Simulation summary

Within HSE, Na3In3Se4S2 (C2/m) (remark: doubtful: it includes the strain energy of another functional's geometry) is found to have an alloy formation enthalpy from the P-3m1 parent compounds NaInSe2 and NaInS2 of 5.804 meV/atom.